When C16H17N3O2 (P-1) is calculated with r²SCAN+rVV10, the distance to the next valence band is 0.03 eV.
We ran r²SCAN+rVV10 on CsLi2Cl3 (Pbcn) and found that its field gradient Vzz (Cs) is -1.60 ×10²¹ V/m², its field gradient's asymmetry (Cs) is 0.60, its quadrupole coupling size (Cs) is 0.133 MHz, its highest NQR line (Cs) is 0.027 MHz, its field gradient Vzz (Li) is 0.05 ×10²¹ V/m² and its field gradient's asymmetry (Li) is 0.24.
We ran HSE06 on CsInHfF6 (P312, #149) and found that its calculated least direct gap is 5.08 eV, its calculated band gap with spin-orbit coupling is 4.85 eV and its calculated least direct gap with spin-orbit coupling is 5.06 eV.
When NaBaScSi2O7 (P21/m, #11) is calculated with r2SCAN, the mean Bader basin volume (Na) is 9.5 Å³, the mean Bader basin volume (Ba) is 22.8 Å³, the mean Bader basin volume (Sc) is 8.3 Å³, the mean Bader basin volume (Si) is 2.8 Å³ and the mean Bader basin volume (O) is 16.1 Å³.
When Lu2Cu(SO4)2(TeO3)2 (P-1, #2) is calculated with HSE06, the electronic permittivity is 3.14, the refractive index is 1.77, the birefringence is 0.137, the reflectance below the gap is 0.078 and the electronic polarisability is 29.3 Å³ per formula unit.
We ran r²SCAN+rVV10 on Sr4GeI4 (C2/m, #12) and found that its volume is 40 Å³ per atom.
We ran r2SCAN on neutral V_P (5-fold site) in Ca2Pt7CuP3 (I-4m2, #119) (26-atom supercell) (remark: doubtful: the cell's symmetry or starting geometry may have kept it from a lower structure) and found that its mean outward shift of the defect site's first shell of neighbours is -0.278 Å and its largest shift of a host atom is 0.877 Å.
When Ca2SnAs2 (P4/mbm) is calculated with r²SCAN+rVV10, the nearest neighbours (Ca–As) is 2.91 Å and the nearest neighbours (Sn–As) is 2.92 Å.
When the Mössbauer hyperfine parameters of 99Ru in Ba2NiRuO6 (Fm-3m, #225) is calculated with r2SCAN, the isomer shift against Ru metal (Ru) is 0.19 mm/s and the quadrupole coupling (Ru) is 0.00 mm/s.
We ran r2SCAN on V5SiC2 (I4/mcm, #140) and found that its net magnetic moment is 0.0 μB per atom.
We ran r2SCAN on LaCuPb (P63mc, #186) (at the lattice parameters of DyCuPb) and found that its calculated band gap is 0.0 eV.
We ran r2SCAN on CsRbAu2 (Amm2, #38) and found that its mean electron effective mass is 0.27 electron masses.
We ran HSE06 on BeCd3SeTe3 (Pmm2, #25) and found that its calculated band gap is 1.7 eV.
We ran HSE06+D3 on LiAlP2S6 (P-31c, #163) and found that its formation energy is -0.8 eV per atom.
When BaCo2Si2 (I4/mmm, #139) is calculated with r²SCAN-L (remark: doubtful: it includes the strain energy of another functional's geometry), the formation energy is -0.5 eV per atom.
We ran HSE06 on GaAl4PSb4 (R3m, #160) (+3% biaxial (0001) strain at constant perpendicular cell length) and found that its calculated smallest direct gap is 0.624 eV.